DFT results

When trigonal GaMn2Sr3O9 in P-3m1 is calculated with r2SCAN+U, the volume magnetization μ0M is 0.48 T and the spin polarization at EF is -99 %.

We ran r2SCAN+rVV10 on monoclinic BiCe2Rb3Te6 in C2/m and found that its volume magnetization μ0M is 0.049 T.

We ran r2SCAN on triclinic Au2IrLa8C in P-1 and found that its volume magnetization μ0M is 0.029 T and its spin polarization at EF is 11 %.

When rhombohedral MgAg7F12 in R-3 is calculated with r2SCAN, the volume magnetization μ0M is 0.086 T and the spin polarization at EF is -94 %.

When Ba2YReO6 in Fm-3m is calculated with r2SCAN, the volume magnetization μ0M is 0.16 T and the spin polarization at EF is 100 %.

When triclinic C18H32MnN2O8P2 in P-1 is calculated with r2SCAN+rVV10, the volume magnetization μ0M is 0.10 T.

When monoclinic Ti2MnSe6 in C2/m is calculated with r2SCAN+rVV10, the volume magnetization μ0M is 0.18 T and the spin polarization at EF is 66 %.

When orthorhombic UMnCsS3 in Cmcm is calculated with r2SCAN+rVV10, the volume magnetization μ0M is 0.14 T and the spin polarization at EF is -100 %.

When CoNiAl2 in P4/mmm is calculated with r2SCAN, the volume magnetization μ0M is 0.25 T and the spin polarization at EF is 33 %.

We ran r2SCAN on hexagonal Cu6PdNi2 in P-6m2 and found that its volume magnetization μ0M is 0.074 T and its spin polarization at EF is -19 %.

When Rb3EuSi2O7 in P63/mmc is calculated with r2SCAN, the volume magnetization μ0M is 0.32 T.

We ran r2SCAN+U on Ca4Y2Al7Cr2SiO24 in P1 and found that its volume magnetization μ0M is 0.080 T.

When trigonal Ti2RhSr3O9 in P-3m1 is calculated with r2SCAN, the volume magnetization μ0M is 0.065 T and the spin polarization at EF is -100 %.

When Ce2PuI6 in C2/m is calculated with r2SCAN+rVV10, the volume magnetization μ0M is 0.32 T.

When Y2NiAlO6 in P21/c is calculated with r2SCAN+U, the volume magnetization μ0M is 0.11 T.

We ran r2SCAN on Rb3Li2HgF8 in P-3m1 and found that its volume magnetization μ0M is 0.049 T and its spin polarization at EF is -100 %.

When RbKAs in Pmma is calculated with r2SCAN+rVV10, the volume magnetization μ0M is 0.034 T and the spin polarization at EF is -100 %.

We ran r2SCAN on orthorhombic NiMn3P2 in Pmc21 and found that its volume magnetization μ0M is 0.77 T and its spin polarization at EF is 65 %.

We ran r2SCAN on cubic AgNi3N in Pm-3m and found that its volume magnetization μ0M is 0.26 T and its spin polarization at EF is -54 %.

We ran r2SCAN on TaFe2Pt8 in C2/m and found that its volume magnetization μ0M is 0.56 T and its spin polarization at EF is 0.0 %.

When orthorhombic VIn3F6 in Pnnm is calculated with r2SCAN+U, the volume magnetization μ0M is 0.13 T.

We ran r2SCAN+rVV10 on hexagonal BaK3I4 in P63/mmc and found that its volume magnetization μ0M is 0.034 T.

We ran r2SCAN on monoclinic PdRh5V6 in Pm and found that its volume magnetization μ0M is 0.015 T and its spin polarization at EF is 6 %.

When orthorhombic Au2Pd5V in Pbam is calculated with r2SCAN, the volume magnetization μ0M is 0.19 T and the spin polarization at EF is 47 %.

We ran r2SCAN on orthorhombic VEuNaO4 in Cmcm and found that its volume magnetization μ0M is 0.79 T and its spin polarization at EF is 100 %.

When MnFe3Ni6 in P21/m is calculated with r2SCAN, the volume magnetization μ0M is 1.72 T and the spin polarization at EF is -47 %.

When monoclinic Rh2Sc4Y in P21/m is calculated with r2SCAN, the volume magnetization μ0M is 0.038 T and the spin polarization at EF is -3 %.

When tetragonal Pt2CoZr in I4/mmm is calculated with r2SCAN, the volume magnetization μ0M is 0.33 T and the spin polarization at EF is -10 %.

When rhombohedral CrTi3Sn2P6O24 in R3 is calculated with r2SCAN+U, the volume magnetization μ0M is 0.099 T.

We ran r2SCAN on CrFe4Pd in F-43m and found that its volume magnetization μ0M is 1.09 T and its spin polarization at EF is -54 %.

We ran r2SCAN+rVV10 on rhombohedral VPu3K3S8 in R-3m and found that its volume magnetization μ0M is 0.47 T and its spin polarization at EF is 100 %.

When cubic In2Ca6NF in Fm-3m is calculated with r2SCAN, the volume magnetization μ0M is 0.029 T and the spin polarization at EF is 16 %.